InTa2Se4 (space group P-6m2)
functional: r2SCAN
formation energy: -0.8 eV per atom

Zr3WIn2C2 (space group P3m1)
functional: TM
formation energy: -0.6 eV per atom

CCsN (space group R3m)
functional: WC
formation energy: -0.2 eV per atom
measured: CCsN (Pm-3m): formation enthalpy = -27 kcal/mol, or -0.39 eV/atom (298 K)

OsSe2 (space group Pa-3)
functional: rev-vdW-DF2
formation energy: -0.2 eV per atom
measured: formation enthalpy = -120.1 kJ/mol (298.15 K)

Nb2NdO8Pr (space group I-4)
functional: r2SCAN
formation energy: -3.4 eV per atom

Co19La5 (space group R-3m)
functional: r2SCAN
formation energy: 0.1 eV per atom

Cu2MgO8P2 (space group C2)
functional: r2SCAN+U
formation energy: -2.1 eV per atom

AlBaHSn (space group P3m1)
functional: HSE06
formation energy: -0.6 eV per atom

AuCa4Ir (space group C2/c)
functional: r2SCAN
formation energy: -0.5 eV per atom

Bi2CaO8Sn (space group P2)
functional: r2SCAN
formation energy: -1.5 eV per atom

AlCl5Mn (space group C2/c)
functional: r2SCAN+U+rVV10
formation energy: -1.7 eV per atom

HLiO3Pr2 (space group Immm)
functional: PBEsol
formation energy: -2.6 eV per atom